First-principles data

r2SCAN with HSE06 band edges run on Lu5Si3 on a Si(100) substrate, with Al segregated at the interface (remark: this method failed its lab check) finished: n-type Schottky barrier = 0.19 eV, p-type Schottky barrier = 0.92 eV
PBEsol run on CoNi5 [P4/mmm], under biaxial strain of +0.5% in the (001) plane finished: N(E) within ~0.2 eV of EF = 1.386 states/eV per atom, spin polarisation of the electronic states near the Fermi level = -75.87 %, maximum local spin moment = 1.714 Bohr magnetons, E(ε) − E(0) = 0.540 meV atom⁻¹, average in-plane stress (tensile positive) = 1.536 GPa